Ti₂Pd₂Co₂ZnAl in P4̄m2; r2SCAN meta-GGA; ρ 8.046 g/cm3; average nearest-neighbor distance 2.600 Å; a-axis lattice constant 3.955 Å; unit-cell edge length c 6.845 Å; Pd-site bond length averaged over the 8 nearest neighbours 2.615 Å
Mg₂Cd₅S₇ in R3m; HSE06 hybrid DFT; ρ 4.013 g/cm3; average nearest-neighbor distance 2.505 Å; a-axis lattice constant 4.119 Å; unit-cell edge length c 70.55 Å; S-site bond length averaged over the 4 nearest neighbours 2.522 Å
Hf₂Zn in I4/mmm; r2SCAN meta-GGA; ρ 11.98 g/cm3; energy above the convex hull of competing phases -14 meV per atom; cohesive energy (E_coh) 4.93 eV atom⁻¹; N(E_F) 0.67 per eV per atom
PaFe2Ga in Fm-3m; r2SCAN meta-GGA; ρ 10.66 g/cm3; cohesive energy (E_coh) 4.64 eV atom⁻¹; N(E_F) 0.624 per eV per atom